Calculated properties

BaGe3Pd2 (Cmcm) was studied in r²SCAN, where its Fermi-level density of states equals 0.55 per eV per atom.
La8Ni2Rh (C2/m) was studied in r²SCAN, where its Fermi-level density of states equals 0.90 per eV per atom.
Within r²SCAN, CoCrTi (Imma) is found to have a Fermi-level density of states of 0.80 per eV per atom.
Within r²SCAN, AgCaLa2 (Immm) is found to have a Fermi-level density of states of 1.28 per eV per atom.